Calculated properties

V₄SiSe₈ in F4̄3m | DFT (PBEsol) | theoretical band gap 0.00 eV
Ba₆PdN₂ in C2/m | r²SCAN+rVV10 | theoretical band gap 0.00 eV
Zr₃CoPtNiAl₃ in P6̄ | HSEsol+SOC | theoretical band gap 0.00 eV
Ca2Pt3InSi4 in P-4m2 | r2SCAN meta-GGA | theoretical band gap 0.00 eV